First-principles data

Compound  Symmetry  Method  Result
gadolinium sesquichloride  C2/m  DFT (r2SCAN)  free path beyond which half of the heat is carried at 300 K by the Boltzmann equation in r2SCAN 27.8 nm; share of the heat-carrying phonons' scattering that is by four-phonon collisions at 300 K by the Boltzmann equation in r2SCAN 6.7 %
yttrium gallium sulfide (Y2GaS)  Cmcm  DFT (r2SCAN)  free path beyond which half of the heat is carried at 300 K by the Boltzmann equation in r2SCAN 44.9 nm; share of the heat-carrying phonons' scattering that is by four-phonon collisions at 300 K by the Boltzmann equation in r2SCAN 12.7 %
AgCuHgSnS4  I-4  DFT (r2SCAN)  free path beyond which half of the heat is carried at 300 K by the Boltzmann equation in r2SCAN 30.3 nm; share of the heat-carrying phonons' scattering that is by four-phonon collisions at 300 K by the Boltzmann equation in r2SCAN 32.5 %
Ag1 In3 Sb2 Te2  P-4m2  r2SCAN+rVV10  free path beyond which half of the heat is carried at 300 K by the Boltzmann equation in r2SCAN 42.6 nm; share of the heat-carrying phonons' scattering that is by four-phonon collisions at 300 K by the Boltzmann equation in r2SCAN 29.0 %
lanthanum zirconium oxide (La2ZrO5)  Pnma  DFT (r2SCAN)  free path beyond which half of the heat is carried at 300 K by the Boltzmann equation in r2SCAN 15.1 nm; mean lattice thermal conductivity with one isotope of each element at 300 K by the Boltzmann equation in r2SCAN 1.79 W/(m K); share of the heat-carrying phonons' scattering that is by four-phonon collisions at 300 K by the Boltzmann equation in r2SCAN 18.9 %
gadolinium yttrium oxide (Gd5Y3O12)  I212121  DFT (r2SCAN)  free path beyond which half of the heat is carried at 300 K by the Boltzmann equation in r2SCAN 142.3 nm; share of the heat-carrying phonons' scattering that is by four-phonon collisions at 300 K by the Boltzmann equation in r2SCAN 2.1 %